First-principles data

triclinic AlNaSSe2SiTe [P1, triclinic] by r2SCAN+rVV10 -> unit cell volume (Z = 2) 380.4 Å³
monoclinic Al6BeO10 [P21/c, monoclinic] by DFT-PBE -> unit cell volume 1214 Å³, number of formula units Z 8
tetragonal Al2CTh3 [I4/mmm, tetragonal] by DFT-r2SCAN -> unit cell volume 298.8 Å³, number of formula units Z 2
rhombohedral I6In2PrTl [R3, rhombohedral] by r2SCAN+rVV10 -> cell volume (hexagonal axes, 30 atoms) 1370 Å³
tetragonal CO2Ti2 [I4/mmm, tetragonal] by rev-vdW-DF2 -> unit cell volume (Z = 2) 126.2 Å³, volume per atom 12.62 Å³
rhombohedral La7Mo7O30 [R-3, rhombohedral] by r2SCAN+U -> unit cell volume (hexagonal axes) 1737 Å³, number of formula units Z 3
KAlGe [P4/nmm] by r2SCAN+rVV10 -> unit cell volume 149.3 Å³, number of atoms in the cell 6
rhombohedral BiTe [R-3m, rhombohedral] by GFN1-xTB (tight binding) (remark: doubtful: it relaxed to a cell whose proportions differ from the given one's by over 8%) -> cell volume (hexagonal axes, 6 atoms) 173.7 Å³
CdBiSbTe [R3m] by DFT-r2SCAN -> unit cell volume (hexagonal axes, 12 atoms) 475.2 Å³
Ge2TeS [P4/mmm] by DFT-PBE -> cell volume 95.95 Å³, number of atoms in the cell 4, volume per atom 23.99 Å³
trigonal Al2As3Ga [P3m1, trigonal] by DFT-PBEsol -> conventional cell volume (Z = 2) 275.8 Å³, volume per atom 22.98 Å³
RuPt2 [P-3m1] by DFT-r2SCAN -> cell volume 44.07 Å³, number of atoms in the cell 3
hexagonal As2BeLa2Te [P-6m2, hexagonal] by DFT-r2SCAN -> cell volume V 204.0 Å³, number of formula units Z 1
rhombohedral Ag7Na6 [R-3m, rhombohedral] by optB88-vdW -> cell volume (hexagonal axes) 862.3 Å³, number of formula units Z 3
cubic C3NTi4 [Pm-3m, cubic] by DFT (LDA) -> volume of the conventional unit cell 75.89 Å³, number of atoms in the cell 8
tetragonal AsLiMn [P4/nmm, tetragonal] by DFT-PBEsol (remark: not the ground state) -> volume of the unit cell (6 atoms) 89.83 Å³
SrCuSi2 [P21/m] by DFT-r2SCAN (remark: doubtful: this method may have relaxed the cell to another structure than the given one) -> volume of the unit cell (Z = 2) 154.0 Å³, volume per atom 19.24 Å³
hexagonal FeSb2Sc6 [P-62m, hexagonal] by DFT-r2SCAN -> unit cell volume 199.8 Å³, number of atoms in the cell 9
monoclinic Hf5N6Ta [P2/m, monoclinic] by PET-OMat-S (machine-learned potential) -> cell volume V 137.8 Å³, number of formula units Z 1
orthorhombic Se2Si by r2SCAN+rVV10 -> volume of the unit cell 335.9 Å³, number of formula units Z 4, volume per atom 27.99 Å³
rhombohedral ordered AlP0.5Sb0.5 [R3m, rhombohedral] by DFT-r2SCAN -> unit-cell volume (hexagonal axes) 594.5 Å³, number of atoms in the cell 24
anti-ThCr2Si2-type BiGd2O2 by DFT-PBEsol -> volume of the unit cell 202.1 Å³, number of formula units Z 2
orthorhombic Ca2CuGa [Pmc21, orthorhombic] by r2SCAN+rVV10 -> cell volume V (8 atoms) 199.5 Å³
monoclinic CuPd2Sn2 [C2/m, monoclinic] by HSE12s -> volume of the unit cell (Z = 2) 184.6 Å³, volume per atom 18.46 Å³